Task: estimate the r²SCAN result for pyrochlore yttrium hafnate (Fd-3m, no. 227).
Answer: unit cell volume (Z = 8) 1143 Å³

Q: What does r²SCAN give for ScTi3Sb2 (I4mm, no. 107)?
A: The conventional cell volume is 240.8 Å³ and the number of formula units Z is 2.